{"compound": "Ba₃UO₆", "space_group": "P2₁/c", "method": "r2SCAN meta-GGA", "cell volume [Å³]": 370.6, "number of formula units Z": 2}
{"compound": "ordered Ga₀.₇₅Al₀.₂₅Sb₀.₅As₀.₅", "space_group": "Pmm2", "method": "r2SCAN meta-GGA", "cell volume V [Å³]": 412.9, "number of atoms in the cell": 16, "volume per atom [Å³]": 25.81}
{"compound": "ordered ScIn₀.₅Ga₀.₅O₃", "space_group": "P-3m1", "method": "GGA-PBE", "volume of the unit cell (10 atoms) [Å³]": 126.2}
{"compound": "MgCrN₂", "space_group": "P6₃/mmc", "method": "GGA-PBEsol", "cell volume (8 atoms) [Å³]": 67.72}
{"compound": "wurtzite GaN", "space_group": "P6₃mc", "method": "GGA-PBE", "cell volume [Å³]": 47.06, "number of atoms in the cell": 4}
{"compound": "RuPt₄Pd₃", "space_group": "I4/mmm", "method": "r2SCAN meta-GGA", "unit-cell volume (Z = 2) [Å³]": 238.1, "volume per atom [Å³]": 14.88}
{"compound": "O3-KCrS₂", "method": "GGA-PBE", "unit-cell volume (hexagonal axes, Z = 3) [Å³]": 247.8}
{"compound": "TaN₂", "space_group": "P-6m2", "method": "r2SCAN meta-GGA", "volume of the conventional unit cell [Å³]": 31.50, "number of atoms in the cell": 3}
{"compound": "Sc₄MgIr₂Cu", "space_group": "R-3m", "method": "r2SCAN meta-GGA", "unit-cell volume (hexagonal axes) [Å³]": 422.4, "number of formula units Z": 3, "volume per atom [Å³]": 17.60}
{"compound": "Ag₃NbS₄", "space_group": "P-43m", "method": "r2SCAN+rVV10", "cell volume [Å³]": 214.7, "number of atoms in the cell": 8}
{"compound": "AgCrSeTe", "space_group": "R3m", "method": "DFT-LDA", "conventional cell volume (hexagonal axes) [Å³]": 263.9, "number of formula units Z": 3}
{"compound": "HfZr3O8", "space_group": "Cmmm", "method": "SevenNet-l3i5 (machine-learned potential)", "volume of the conventional unit cell (24 atoms) [Å³]": 270.2, "volume per atom [Å³]": 11.26}
{"compound": "VW₁₂Mo₁₁O₄₈", "space_group": "Cmmm", "method": "r2SCAN+U", "volume of the unit cell [Å³]": 1685, "number of atoms in the cell": 144}
{"compound": "CaYAu₂Li₂", "space_group": "Cm", "method": "r2SCAN meta-GGA", "volume of the conventional unit cell [Å³]": 254.0, "number of atoms in the cell": 12}
{"compound": "MnRuRhGa", "space_group": "R3m", "method": "r2SCAN meta-GGA", "volume of the unit cell (hexagonal axes, Z = 3) [Å³]": 161.5}
{"compound": "Ba₂RhN₂", "space_group": "I4/mmm", "method": "r2SCAN meta-GGA", "unit cell volume (Z = 2) [Å³]": 224.1}